When V2Cu (Fmmm) (same cell size and shape as V2Pd) is calculated with DFT (PBEsol), the DOS within ~0.2 eV of EF is 1.009 states/eV per atom, the ⟨vF⟩ is 2.909 10⁵ m/s, the free-carrier plasma energy averaged over all directions is 4.796 eV and the mean ρ0 × λ over crystal directions is 8.471 10⁻¹⁶ Ω m².